Computed values

With HSE06 + spin-orbit coupling, we obtain for a HgₓCd₁₋ₓSe (x = 0.5625)/Hg₀.₁₈₇₅Mg₀.₈₁₂₅S₀.₄₃₇₅Te₀.₅₆₂₅ heterostructure on ZnTe(001) a CBO (Hg₀.₁₈₇₅Mg₀.₈₁₂₅S₀.₄₃₇₅Te₀.₅₆₂₅ − Hg₀.₅₆₂₅Cd₀.₄₃₇₅Se) of 1.450 eV, a VBO (Hg₀.₅₆₂₅Cd₀.₄₃₇₅Se − Hg₀.₁₈₇₅Mg₀.₈₁₂₅S₀.₄₃₇₅Te₀.₅₆₂₅) of 0.154 eV, a theoretical E_g(Hg₀.₅₆₂₅Cd₀.₄₃₇₅Se) of 0.393 eV and a theoretical E_g(Hg₀.₁₈₇₅Mg₀.₈₁₂₅S₀.₄₃₇₅Te₀.₅₆₂₅) of 1.997 eV.

Calculations on an InAs₁₋ₓPₓ (x = 0.375)/InₓAl₁₋ₓAs (x = 0.8125) heterostructure on InAs₀.₆₂₅P₀.₃₇₅(110) with HSE06 + spin-orbit coupling yield a CBO (In₀.₈₁₂₅Al₀.₁₈₇₅As − InAs₀.₆₂₅P₀.₃₇₅) of 0.075 eV, a VBO (InAs₀.₆₂₅P₀.₃₇₅ − In₀.₈₁₂₅Al₀.₁₈₇₅As) of -0.040 eV, a theoretical E_g(InAs₀.₆₂₅P₀.₃₇₅) of 0.673 eV and a theoretical E_g(In₀.₈₁₂₅Al₀.₁₈₇₅As) of 0.707 eV.

Calculations on an InP/InₓAl₁₋ₓAs (x = 0.75) heterostructure on InP(001) with HSE06 + spin-orbit coupling yield a CBO (In₀.₇₅Al₀.₂₅As − InP) of -0.123 eV, a VBO (InP − In₀.₇₅Al₀.₂₅As) of -0.383 eV, a theoretical E_g(InP) of 1.384 eV and a theoretical E_g(In₀.₇₅Al₀.₂₅As) of 0.878 eV.

With a dielectric-dependent hybrid + spin-orbit coupling, we obtain for a β-AlₓIn₁₋ₓGaO₃ (x = 0.75)/β-Al₁.₅In₀.₂₅Ga₀.₂₅O₃ heterostructure on β-Al₀.₅Ga₁.₅O₃(001) a CBO (β-Al₁.₅In₀.₂₅Ga₀.₂₅O₃ − β-Al₀.₇₅In₀.₂₅GaO₃) of 0.466 eV, a theoretical E_g(β-Al₀.₇₅In₀.₂₅GaO₃) of 5.58 eV and a theoretical E_g(β-Al₁.₅In₀.₂₅Ga₀.₂₅O₃) of 6.31 eV.